Computed values

[DFT-HSE06] Cu2MgSSe3Si (P1, #1), P1-type order, 50% pairs of dissimilar atoms: cell volume per atom = 21 Å3/atom
[DFT-r2SCAN] Al8LaY3 (P3m1, #156): cell volume per atom = 21 Å3/atom
[DFT-r2SCAN] AgB3O5 (Pna21, #33): cell volume per atom = 10 Å3/atom
[DFT-r2SCAN] Pd2Cl5F3 (Cm): cell volume per atom = 19 Å3/atom